Simulation summary

Compound; Symmetry; Functional; Conventional cell volume [Å³]; Number of atoms in the cell
Ga2Tl; I4/mmm, #139; LDA; 127.4; 6